First-principles data

Compound & Symmetry & Functional & Remark & Result \\
\hline
Ag2ZnSiSTe3 & Cm & GGA-PBEsol & - & conventional cell volume 424.5 Å³; number of formula units Z 2 \\
BaTlSn$_4$ & P6/mmm, No. 191 & r²SCAN & - & unit cell volume (Z = 1) 185.9 Å³; volume per atom 30.99 Å³ \\
YLuTa$_2$O$_8$ & P2, No. 3 & r²SCAN & - & cell volume V (12 atoms) 145.6 Å³; volume per atom 12.13 Å³ \\
Ca$_5$Ag$_2$Au & I4/mcm, No. 140 & r²SCAN & - & unit cell volume (32 atoms) 917.8 Å³ \\
Rh2O3(II)-type Cr$_2$O$_3$ & - & r2SCAN+U & - & unit cell volume 188.4 Å³; number of atoms in the cell 20; volume per atom 9.420 Å³ \\
elpasolite Cs$_2$KGaF$_6$ & - & MACE-MPA-0 (machine-learned potential) & - & unit cell volume 765.6 Å³; number of atoms in the cell 40; volume per atom 19.14 Å³ \\
V$_2$Mn$_3$Ga & P$\bar{3}$m1, No. 164 & r²SCAN & - & cell volume V (6 atoms) 81.30 Å³ \\
BaAlSi & P-6m2 & optB88-vdW & - & volume of the unit cell 84.12 Å³; number of formula units Z 1 \\
NbZn$_2$ & I4/mmm, No. 139 & r²SCAN & - & conventional cell volume 90.76 Å³; number of atoms in the cell 6; volume per atom 15.13 Å³ \\
1T-PtSe$_2$ & P$\bar{3}$m1, No. 164 & LDA & doubtful: it relaxed to a cell whose proportions differ from the given one's by over 8% & unit-cell volume (Z = 1) 57.57 Å³ \\
β-SnSe & - & vdW-DF-cx & - & cell volume 206.8 Å³; number of atoms in the cell 8 \\
CaPbHf$_2$O$_6$ & P4mm, No. 99 & GGA-PBEsol & - & unit cell volume (Z = 1) 138.0 Å³ \\